Computed values

According to r²SCAN+rVV10, cubic Si(100) on top of orthorhombic ThS2(100) has a work of separation of 1.12 J/m² and a shortest distance across of 2.19 Å. At the r²SCAN+rVV10 level, Ga(010) on YOF(0001) (rhombohedral oxyfluoride structure) (remark: this method failed a lab check: a work of adhesion's change between two substrates) shows a work of separation of 0.32 J/m², a work of adhesion (at most twice the metal's surface energy) of 0.32 J/m² and a contact angle of 139 degrees. At the r²SCAN+rVV10 level, orthorhombic CaH2(011) on top of cubic La2O3(110) shows a work of separation of 1.37 J/m², a shortest distance across of 2.27 Å and an interface dipole of 1.67 eV. At the r²SCAN+rVV10 level, Ga(010)/YTaO4(010) (M′-fergusonite structure) (remark: this method failed a lab check: a work of adhesion's change between two substrates) shows a work of separation of 0.59 J/m², a work of adhesion (at most twice the metal's surface energy) of 0.59 J/m² and a contact angle of 124 degrees. According to r²SCAN+rVV10, orthorhombic Sr2Ge(010) on top of rhombohedral Al2O3(0001), lattice match 2 has a work of separation of 2.15 J/m², a shortest distance across of 2.36 Å and an interface dipole of 1.63 eV. At the r²SCAN+rVV10 level, cubic PbS(100) on top of hexagonal NaO(10-10) shows a work of separation of 0.740 J/m², a shortest distance across of 2.51 Å and an interface dipole of 1.74 eV. According to r²SCAN+rVV10, cubic Xe(100) on top of cubic Tl2PtCl6(100) has a work of separation of 0.0891 J/m², a shortest distance across of 3.89 Å and an interface dipole of -0.0665 eV. According to r²SCAN+rVV10, Nb(110) on HfSiO4(101) (zircon structure) (remark: this method failed its lab check) has a work of separation of 1.79 J/m², a work of adhesion (at most twice the metal's surface energy) of 1.79 J/m² and a contact angle of 106 degrees. At the r²SCAN+rVV10 level, Ga(010)/BeO(11−20) (wurtzite structure) (remark: this method failed a lab check: a work of adhesion's change between two substrates) shows a work of separation of 0.36 J/m², a work of adhesion (at most twice the metal's surface energy) of 0.36 J/m² and a contact angle of 137 degrees. At the r²SCAN+rVV10 level, hexagonal WC(10-10) on top of M-LiTa3O8(110) (remark: this method failed a lab check: work of separation) shows a work of separation of 0.62 J/m². At the r²SCAN+rVV10 level, β-Mg2V2O7(001) on top of cubic PbS(110) shows a work of separation of 0.37 J/m², a shortest distance across of 2.59 Å and an interface dipole of 0.23 eV. At the r²SCAN+rVV10 level, α-MoGe2(101) on top of cubic CdS(110) (remark: this method failed a lab check: work of separation) shows a work of separation of 1.14 J/m². According to r²SCAN+rVV10, chalcopyrite MgGeAs2(110) on top of tetragonal CdSiAs2(110), lattice match 2 has a work of separation of 0.98 J/m², a shortest distance across of 2.35 Å and an interface dipole of -0.02 eV. According to r²SCAN+rVV10, orthorhombic P(010) on top of tetragonal CaO2(001), lattice match 2 has a work of separation of 0.864 J/m², a shortest distance across of 1.50 Å and an interface dipole of -0.361 eV. At the r²SCAN+rVV10 level, cubic HfN(100) on top of orthorhombic CaCl2(100) (remark: this method failed a lab check: work of separation) shows a work of separation of 0.53 J/m². According to r²SCAN+rVV10, P63/mmc WSe2(0001) on Fm-3m BaF2(111) has a work of separation of 0.270 J/m², a shortest distance across of 3.02 Å and an interface dipole of 0.0537 eV. According to r²SCAN+rVV10, hexagonal AuSn(10-11) on top of monoclinic HgCdO2(100) (remark: this method failed a lab check: work of separation) has a work of separation of 0.935 J/m². At the r²SCAN+rVV10 level, cubic ZrO2(110) on top of zinc-blende ZnTe(110) shows a work of separation of 0.758 J/m², a shortest distance across of 1.86 Å and an interface dipole of -1.72 eV. At the r²SCAN+rVV10 level, P63/mmc GaS(0001) on P-31m InSiTe3(0001) shows a work of separation of 0.213 J/m², a shortest distance across of 3.70 Å and an interface dipole of -0.00940 eV. At the r²SCAN+rVV10 level, monoclinic As2Te3(001) on top of monoclinic BiVO4(110) shows a work of separation of 0.291 J/m², a shortest distance across of 1.90 Å and an interface dipole of 0.648 eV. At the r²SCAN+rVV10 level, cubic GaAs(110) on top of monoclinic Sb2AsS2(20-1) shows a work of separation of 0.327 J/m², a shortest distance across of 3.21 Å and an interface dipole of -0.302 eV. At the r²SCAN+rVV10 level, AgMg(110)/Si-ended RuSi(111) (caesium chloride structure) shows a work of separation of 2.02 J/m², a work of adhesion (at most twice the metal's surface energy) of 2.02 J/m², a contact angle of 32 degrees and a spacing of 1.97 Å. At the r²SCAN+rVV10 level, orthorhombic Cu3Sn(001) on top of rhombohedral TlSbTe2(01-12) (remark: this method failed a lab check: work of separation) shows a work of separation of 0.953 J/m². At the r²SCAN+rVV10 level, fcc Au(100) on top of cubic CdTe(100) (remark: this method failed a lab check: work of separation) shows a work of separation of 1.37 J/m². At the r²SCAN+rVV10 level, cuprite Cu2O(110) on top of tetragonal Ba2ZrO4(001) shows a work of separation of 1.65 J/m², a shortest distance across of 1.77 Å and an interface dipole of 2.12 eV. According to r²SCAN+rVV10, orthorhombic Ag3PSe4(010) on top of tetragonal CuGaSe2(101) has a work of separation of 0.26 J/m², a shortest distance across of 2.30 Å and an interface dipole of -0.29 eV. According to r²SCAN+rVV10, Fm-3m ZrN(100) on Pm-3m LaAlO3(110) (remark: this method failed a lab check: work of separation) has a work of separation of 1.65 J/m². According to r²SCAN+rVV10, α-Al(111) on top of cubic TiIr3(111) has a work of separation of 5.06 J/m², a shortest distance across of 2.53 Å and a contact potential of -1.01 eV. According to r²SCAN+rVV10, orthorhombic MgGeN2(100) on top of hexagonal ZnO(10-10), lattice match 2 has a work of separation of 3.26 J/m², a shortest distance across of 1.87 Å and an interface dipole of -0.317 eV. According to r²SCAN+rVV10, P63/mmc Ti2AlN(0001) on P42/mnm GeO2(100), fit 3 (remark: this method failed a lab check: work of separation) has a work of separation of 4.86 J/m². According to r²SCAN+rVV10, P63mc CdSe(10-10) on P63/mmc GaS(0001) has a work of separation of 0.18 J/m², a shortest distance across of 3.36 Å and an interface dipole of 0.15 eV. At the r²SCAN+rVV10 level, orthorhombic SrSn(010) on top of perovskite Ti3AlN(111) shows a work of separation of 1.57 J/m², a shortest distance across of 2.92 Å and a contact potential of -2.60 eV.